monoclinic Li<sub>2</sub>TiV<sub>2</sub>O<sub>6</sub> (C2/m) was studied in r2SCAN+U, where its free path beyond which half of the heat is carried at 300 K by the Boltzmann equation in r2SCAN+U equals 19.6 nm and its share of the heat-carrying phonons' scattering that is by four-phonon collisions at 300 K by the Boltzmann equation in r2SCAN+U equals 7.0 %.